Computed values

orthorhombic AlO(OH) (Pmn2₁), at a temperature of 600 K by DFT (r2SCAN) => lattice thermal conductivity (κ_l) along [100] 17 W/(m·K), lattice thermal conductivity along the b axis 9.9 W/(m·K), phonon thermal conductivity parallel to c 11 W/(m·K)
trigonal InGeS₃ (P3̄1m), at a temperature of 600 K by r2SCAN+rVV10 => κ_L 2.6 W/(m·K), isotopically pure lattice thermal conductivity 2.6 W/(m·K), lattice thermal conductivity at a grain size of 100 nm 1.9 W/(m·K), thermal diffusivity of the lattice 1.4 mm²/s, isochoric heat capacity per unit volume 1.79 MJ/(m³ K), anharmonic phonon linewidth as a percentage of phonon frequency (weighted by heat capacity) 4.5
tetragonal ordered InSb₀.₅P₀.₅ (I4̄2d), at a temperature of 300 K by r2SCAN+rVV10 => κ_L 13 W/(m·K), isotopically pure lattice thermal conductivity 13 W/(m·K), lattice thermal conductivity at a grain size of 100 nm 4.5 W/(m·K), thermal diffusivity of the lattice 10 mm²/s, isochoric heat capacity per unit volume 1.31 MJ/(m³ K), anharmonic phonon linewidth as a percentage of phonon frequency (weighted by heat capacity) 0.71
SrHfWO6 (P-31c), at 300 K by DFT (r2SCAN) => κ_L 3.8 W/(m·K), isotopically pure lattice thermal conductivity 3.8 W/(m·K), lattice thermal conductivity at a grain size of 100 nm 2.7 W/(m·K), thermal diffusivity of the lattice 1.7 mm²/s, isochoric heat capacity per unit volume 2.17 MJ/(m³ K), anharmonic phonon linewidth as a percentage of phonon frequency (weighted by heat capacity) 2.7